Calculated properties

| Formula | Method | Remark | Result |
|---|---|---|---|
| film of SrAg5(10-10) on monoclinic zirconia(110) | r2SCAN+rVV10 | this method failed a lab check: work of separation | work of separation 1.29 J/m² |
| P42/nmc HgI2(001) on C2/c LiTa3O8(010) | r2SCAN+rVV10 | - | work of separation 0.25 J/m²; shortest distance across 2.77 Å; interface dipole -1.28 eV |
| film of nickel monoaluminide (111) on lanthanum dihydride (111) | r2SCAN+rVV10 | - | work of separation 3.19 J/m²; shortest distance across 1.58 Å; contact potential 1.86 eV |
| hafnium(0001) in contact with Al-terminated Ti2AlC(0001) (211 MAX type) | r2SCAN+rVV10 | - | work of separation 3.54 J/m²; work of adhesion (at most twice the metal's surface energy) 3.54 J/m²; contact angle 51 degrees; spacing 2.43 Å |